the study of a defect (r2SCAN, against HSE06's band edges) run on alpha-Ga4GeO8 (C2/m, No. 12), substitutional Ni on the Ge site finished: defect's formation energy in mid-gap, under the growth that favours it = 1.70 eV